Simulation summary

## orthorhombic NpO₅Pb₂ (Immm)
r2SCAN results
magnitude of the Np spin magnetic moment with spin-orbit coupling: 0.96 μ_B

## monoclinic Br₈Co₃Tl₂ (C2/m)
r2SCAN+U+rVV10 results
magnitude of the Co spin magnetic moment with spin-orbit coupling: 2.66 μ_B

## monoclinic AuCuO₂ (C2/m)
r2SCAN results
magnitude of the Cu spin magnetic moment with spin-orbit coupling: 0.20 μ_B
total m_s (with SOC): 0.30 μB per formula unit

## NiSnO3 (R3c)
r2SCAN+U results
magnitude of the Ni spin magnetic moment with spin-orbit coupling: 1.68 μ_B

## triclinic CuO₈S₂Sn (P-1)
r2SCAN results
magnitude of the Cu spin magnetic moment with spin-orbit coupling: 0.73 μ_B

## CmAtBr2 (C2/m)
r2SCAN+rVV10 results
Cm-site μ_spin magnitude (incl. SO coupling): 6.57 μ_B

## tetragonal FeHfO₆Sr₂ (P4/mmm)
r2SCAN+U results
magnitude of the Fe spin magnetic moment with spin-orbit coupling: 3.44 μ_B
total m_s (with SOC): 4.00 μB per formula unit

## orthorhombic BaCeIO₂ (Cmcm)
r2SCAN+U results
magnitude of the Ce spin magnetic moment with spin-orbit coupling: 0.91 μ_B

## monoclinic MoO₂Sn (P2/c)
r2SCAN+U results
magnitude of the Mo spin magnetic moment with spin-orbit coupling: 1.77 μ_B

## Ba2MnTe3 (Cmcm)
r2SCAN+rVV10 results
magnitude of the Mn spin magnetic moment with spin-orbit coupling: 4.31 μ_B

## Co2PoO3Cl2 (P21/m)
r2SCAN+U+rVV10 results
magnitude of the Co spin magnetic moment with spin-orbit coupling: 2.53 μ_B

## monoclinic LaNpP₄Sr₂ (P2/m)
r2SCAN+rVV10 results
magnitude of the Np spin magnetic moment with spin-orbit coupling: 2.61 μ_B
magnitude of the P spin magnetic moment with spin-orbit coupling: 0.14 μ_B